formula  symmetry  functional  result
Ir3Zn4  P63/m  r2SCAN  worst-axis ρ0λ 20.5 ×10⁻¹⁶ Ω m²
OsHo₂B₆  Pbam  r2SCAN  worst-axis ρ0λ 123 ×10⁻¹⁶ Ω m²
Ag₂BaSbTe₄  I222  r2SCAN+rVV10  worst-axis ρ0λ 51.6 ×10⁻¹⁶ Ω m²
Hg₄Na₆Rb  P6̄m2  r2SCAN  worst-axis ρ0λ 41.7 ×10⁻¹⁶ Ω m²
PtLa₃  Pnma  r2SCAN  worst-axis ρ0λ 33.4 ×10⁻¹⁶ Ω m²
AgScLa₄  P4/mmm  r2SCAN  worst-axis ρ0λ 43.4 ×10⁻¹⁶ Ω m²; spin polarization P of the electric current -33 %
YScMg2Pd4  R-3m  r2SCAN  worst-axis ρ0λ 10.8 ×10⁻¹⁶ Ω m²
Mg2HfPt9  P4/mmm  r2SCAN  worst-axis ρ0λ 15.3 ×10⁻¹⁶ Ω m²
Ir₃Co₃Ti₂  Pmmm  r2SCAN  worst-axis ρ0λ 15.4 ×10⁻¹⁶ Ω m²
Ca2Au5Sn  I4mm  r2SCAN  worst-axis ρ0λ 21.4 ×10⁻¹⁶ Ω m²
In₂CuNiLa  P4/nmm  r2SCAN  worst-axis ρ0λ 21.7 ×10⁻¹⁶ Ω m²
Al₅Ni₂Y  Immm  r2SCAN  worst-axis ρ0λ 16.1 ×10⁻¹⁶ Ω m²
Mg2Rh5PtB2  P4/mbm  r2SCAN  worst-axis ρ0λ 21.5 ×10⁻¹⁶ Ω m²
PdLuGe  Imm2  r2SCAN  worst-axis ρ0λ 47.4 ×10⁻¹⁶ Ω m²
In₃Ir₂Ti₂Hf  Amm2  r2SCAN  worst-axis ρ0λ 66.6 ×10⁻¹⁶ Ω m²
CuPtLa₂Ge₂  P6̄m2  r2SCAN  worst-axis ρ0λ 167 ×10⁻¹⁶ Ω m²